Computed values

Compound & Symmetry & Theory & Net moment [μB per formula unit] \\
\hline
tetragonal Rb2Mg2HF5 & P4/mmm, tetragonal & DFT (r2SCAN) & 0.00 \\
orthorhombic KAu4Sn6 & Fddd, orthorhombic & DFT (r2SCAN) & 0.00 \\
tetragonal RbEuS4 & P4/nbm, tetragonal & r2SCAN+rVV10 & 0.00 \\
cubic AgSnSb & P2_13, cubic & DFT (PBEsol) & 0.00 \\